- RbSrRhO3 (C2/m): r2SCAN E_above_hull 21 meV/atom, cohesive energy per atom 4.53 eV atom⁻¹, electronic density of states at the Fermi level N(E_F) 0.29 per eV per atom, band-structure Sommerfeld coefficient γ_band 4.14 mJ/(mol K²), theoretical density 5.29 g/cm³